{"formula": "LaFeCoAs2", "sg": "I-4m2", "xc": "r²SCAN", "Drude plasma energy ħΩ_p [eV]": 2.43, "root-mean-square Fermi velocity [×10⁵ m/s]": 2.97, "ρ·λ [×10⁻¹⁶ Ω m²]": 26.5, "smallest principal plasma frequency [eV]": 2.19, "highest plasma frequency ωp in any direction [eV]": 2.84, "resistivity–mean free path product along the best axis [×10⁻¹⁶ Ω m²]": 21.1}